Calculations on Y5O4(SeO3)2Br3 [C2/m] with DFT-r2SCAN yield a field gradient Vzz (Se) of -36.0 ×10²¹ V/m² and a field gradient's asymmetry (Se) of 0.11.
With r²SCAN+rVV10, we obtain for SbOF3 [Imma] a field gradient Vzz (Sb) of 37.5 ×10²¹ V/m², a field gradient's asymmetry (Sb) of 0.38, a quadrupole coupling size (Sb) of 492 MHz, a highest NQR line (Sb) of 144 MHz, a field gradient Vzz (O) of -14.5 ×10²¹ V/m² and a field gradient's asymmetry (O) of 0.82.
Calculations on Ni2PuO6 [Pnnm] with r²SCAN+U yield a field gradient Vzz (Ni) of -1.40 ×10²¹ V/m², a field gradient's asymmetry (Ni) of 0.38, a quadrupole coupling size (Ni) of 5.50 MHz and a highest NQR line (Ni) of 2.82 MHz.
Calculations on ramanite-(Rb) (RbB5O6(OH)4·2H2O) with r²SCAN+rVV10 yield a field gradient Vzz (Rb) of 5.30 ×10²¹ V/m², a field gradient's asymmetry (Rb) of 0.56, a quadrupole coupling size (Rb) of 17.1 MHz and a highest NQR line (Rb) of 9.00 MHz.
Calculations on Ti6Ir2N [C2/m] with DFT-r2SCAN yield a field gradient Vzz (N) of 0.23 ×10²¹ V/m², a field gradient's asymmetry (N) of 0.23, a quadrupole coupling size (N) of 0.115 MHz and a highest NQR line (N) of 0.093 MHz.
Calculations on PbCd2NpO6 [R3] with r²SCAN+U yield a field gradient Vzz (Pb) of 7.12 ×10²¹ V/m² and a field gradient's asymmetry (Pb) of 0.01.
With r²SCAN+rVV10, we obtain for Mo2TeSe3 [P3m1] a field gradient Vzz (Te) of -20.5 ×10²¹ V/m² and a field gradient's asymmetry (Te) of 0.00.
With r²SCAN+rVV10, we obtain for Cu3Bi [P-3m1] a field gradient Vzz (Bi) of -2.57 ×10²¹ V/m², a field gradient's asymmetry (Bi) of 0.00, a quadrupole coupling size (Bi) of 26.2 MHz and a highest NQR line (Bi) of 4.37 MHz.